DFT results

Formula	Symmetry	Theory	Reflectance at 450 nm [%]	Reflectance at 550 nm [%]	Reflectance at 633 nm [%]	Reflectance at 650 nm [%]
MgZr2Al3	R-3m	r²SCAN	53	53	57	57
La3Ni2Si7	Cmmm	r²SCAN	53	57	59	60
V2RhIr9	P4/mmm	r²SCAN	72	69	70	71
ScZr2Zn5	I4/mmm	r²SCAN	51	53	47	48
Ca2Ni2Zn15	R-3m	r²SCAN	66	66	67	68
Pt2Ga3	P-3m1	r²SCAN	51	50	47	47
Mg2Pd3Si2	R3m	r²SCAN	21	65	72	72
La2InGa2	Cmmm	r²SCAN	50	56	56	56